## HfTa2MoO6 [R3]
r2SCAN meta-GGA results
D_calc: 10.39 g cm⁻³
average distance from each atom to its closest neighbor: 2.087 Å
c: 16.12 Å
⟨d⟩ from the Ta site to its 6 NNs: 2.119 Å